DFT results

formula; symmetry; system; theory; remark; number of unpaired electrons per defect of charge +1; number of unpaired electrons per defect of charge 0
monoclinic KNd(SO4)2·H2O; P21/c; K_i; r²SCAN with HSE06 band edges; further charges may be stable; 0.00; 1